Calculated properties

Task: estimate the r2SCAN result for Ni7AlSb2As2 [I4/mmm].
Answer: states at the Fermi level per eV per atom of its element (Ni 3d) 0.29, states at the Fermi level per eV per atom of its element (Al 3p) 0.099, states at the Fermi level per eV per atom of its element (Sb 5s) 0.069, states at the Fermi level per eV per atom of its element (Sb 5p) 0.34, states at the Fermi level per eV per atom of its element (As 4s) 0.012 and states at the Fermi level per eV per atom of its element (As 4p) 0.28

Task: estimate the PBEsol result for TaMoVCrC2 [P4mm].
Answer: volume 11 Å³ per atom

Q: What does r2SCAN + spin-orbit coupling give for thulium trihydride (TmH3) [P-3c1] (remark: The undoped crystal's own electrons and holes change the coefficient by 10 μV/K or more up to 10¹⁹ per cm³ at 300 K, up to 10²⁰ at 600 K and up to 10²⁰ at 900 K, and the second set's often at heavier doping and lower temperature too. Those values hang on the gap, and on giving electrons and holes the same relaxation time. r2SCAN can close a real gap. In the DFT code and without spin-orbit coupling, HSE06 gives these bands a gap of 0.12 eV)?
A: The undoped Seebeck coefficient (a, 300 K) is 0 μV/K, the undoped Seebeck coefficient (a, 600 K) is 1 μV/K, the undoped Seebeck coefficient (a, 900 K) is 3 μV/K, the undoped Seebeck coefficient (c, 300 K) is 12 μV/K, the undoped Seebeck coefficient (c, 600 K) is 19 μV/K and the undoped Seebeck coefficient (c, 900 K) is 22 μV/K.

Q: What does r2SCAN + spin-orbit coupling give for CsCrGe2Br8 [P-3]?
A: The spin magnetisation is 0.09 T.

Q: What does r2SCAN give for RhPTe [Pca21]?
A: The mean Bader basin volume (Rh) is 16.4 Å³, the mean Bader basin volume (P) is 16.7 Å³ and the mean Bader basin volume (Te) is 22.9 Å³.

Task: estimate the r2SCAN+rVV10 result for La7Fe2Bi3 [Cmmm].
Answer: field gradient Vzz (Fe) -3.27 ×10²¹ V/m² and field gradient's asymmetry (Fe) 0.87

Task: estimate the r2SCAN+rVV10 result for CrTa2Re2O15 [C2].
Answer: volume 14 Å³ per atom

Task: estimate the r2SCAN result for Sc2TiRh3 [P4/mmm].
Answer: unscreened plasma energy of free electrons 4.41 eV, least unscreened plasma energy over polarisations 3.76 eV, lowest plasmon 11.25 eV, plasmonic quality −ε1/ε2 at 633 nm 0.12, sunlight absorbed by an opaque piece 44 % and daylight through a 10 nm film 38 %

Q: What does HSE06 give for C on Si's site in amorphous Al2SiO5 (mean over sites) (remark: this method missed its lab check; a learned potential made the glass; HSE06 spreads holes too much in silica; only 3 of 6 sites gave a value)?
A: The vertical level above valence band (charge -2 to -1) is 1.39 eV and the vertical level below conduction band (charge -2 to -1) is 4.41 eV.

Task: estimate the r2SCAN result for MnZn2 [I41/amd].
Answer: mean Bader charge (Mn) 0.37 e and mean Bader charge (Zn) -0.19 e

Task: estimate the r2SCAN with HSE06 band edges result for substitutional N on the O site (N_O) in Sc(TeO3)F [Pnna] (Wyckoff site 8e at 0.05, 0.16, 0.35, growth conditions giving the lowest defect formation energy).
Answer: formation energy with Fermi level at valence band top (charge +1) 2.84 eV, formation energy with Fermi level at valence band top (charge 0) 3.80 eV and formation energy with Fermi level at valence band top (charge -1) 5.49 eV

Task: estimate the PBEsol result for ZrInAl2 [P4/mmm].
Answer: density of states within about 0.2 eV of the Fermi level 0.509 states/eV per atom, shear modulus (Hill average) 47.53 GPa, Young's modulus (Hill average) 123.0 GPa, elastic constant C11 143.0 GPa, elastic constant C12 96.17 GPa and elastic constant C13 61.59 GPa

Task: estimate the r2SCAN result for La12Ni6Ga [Im-3].
Answer: electrons per atom (filled shells, Ga 4s) 1.3, band centre from the Fermi level (filled shells, Ga 4s) -5.82 eV, electrons per atom (filled shells, Ga 4p) 2.2 and band centre from the Fermi level (filled shells, Ga 4p) -1.21 eV

Task: estimate the r2SCAN result for Mg5Ag4Al4 [I4/m].
Answer: mean Bader basin volume (Mg) 7.6 Å³, mean Bader basin volume (Ag) 36.2 Å³ and mean Bader basin volume (Al) 15.5 Å³

Q: What does r2SCAN+rVV10 give for C24H20O10S2 [P-1]?
A: The nearest neighbours (H–O) is 1.00 Å, the nearest neighbours (C–H) is 1.08 Å, the nearest neighbours (C–O) is 1.31 Å, the nearest neighbours (C–C) is 1.37 Å and the nearest neighbours (O–S) is 1.46 Å.

Q: What does r2SCAN+U give for KCr2O4 [P2/m]?
A: The interband ε2 (3 eV) is 0.03 and the interband ε2 (5 eV) is 4.6.